Simulation summary

[DFT-r2SCAN] Cr2V4Se9 (chromium vanadium selenide) (space group C2/c): magnetic moment = 0.93 μB/atom
[DFT-r2SCAN] ordered BeTe0.25Se0.75 (space group I-42m): magnetic moment = 0.00 μB/atom
[r2SCAN+rVV10] La2BiTe5 (space group Amm2): magnetic moment = 0.00 μB/atom
[DFT-r2SCAN] ReGaGe (rhenium gallium germanide) (space group I4mm): magnetic moment = 0.00 μB/atom
[DFT-r2SCAN] EuBe2P2 (europium beryllium phosphide) (space group P-3m1): magnetic moment = 1.40 μB/atom
[HSE06+D3] PbSiAs2 (space group I-42d): magnetic moment = 0.00 μB/atom
[r2SCAN+U] MnLi3SbO6 (space group C2): magnetic moment = 0.00 μB/atom
[r2SCAN+rVV10] Rb2HgNpBr6 (rubidium mercury neptunium bromide) (space group R-3): magnetic moment = 0.00 μB/atom
[rVV10] Ni3SeO5 (space group R3): magnetic moment = 0.21 μB/atom
[DFT-r2SCAN] KHgS2O8 (space group P-3): magnetic moment = 0.08 μB/atom
[r2SCAN+rVV10] CsRb2PuI8 (cesium rubidium plutonium iodide) (space group P2/m): magnetic moment = 0.00 μB/atom
[DFT-r2SCAN] ScZr2Ge2 (scandium zirconium germanide) (space group P4/mbm): magnetic moment = 0.17 μB/atom
[DFT-r2SCAN] K3Ge (potassium germanide) (space group P1): magnetic moment = 0.00 μB/atom
[HISS] Co-Pt-Cu compound Co4Pt5Cu (space group P4/mmm), (001)-plane biaxial strain: +3%: magnetic moment = 1.06 μB/atom
[DFT-PBEsol] NbCr3C4 (space group Pm-3m), -3% biaxial strain in the (001) plane: magnetic moment = 0.26 μB/atom
[DFT-r2SCAN] GdGeSbO6 (space group P312): magnetic moment = 0.78 μB/atom
[r2SCAN+rVV10] ZnSn7O8 (zinc tin oxide) (space group R3): magnetic moment = 0.00 μB/atom
[DFT-r2SCAN] Mn-Fe compound MnFe (space group Pmma): magnetic moment = 0.00 μB/atom
[DFT-r2SCAN] LaHfCo (space group P4/nmm): magnetic moment = 0.00 μB/atom
[r2SCAN+U] SrCuMgF6 (strontium copper magnesium fluoride) (space group C2/c): magnetic moment = 0.11 μB/atom
[DFT-r2SCAN] K2VTe3O12 (space group R-3m): magnetic moment = 0.00 μB/atom
[DFT-r2SCAN] Mo-Mn compound Mo8Mn (space group I4/mmm): magnetic moment = 0.00 μB/atom
[r2SCAN+rVV10] AgTi2Te4 (space group P2/m): magnetic moment = 0.00 μB/atom
[DFT-r2SCAN] Sc2H (scandium hydride) (space group Pna21): magnetic moment = 0.10 μB/atom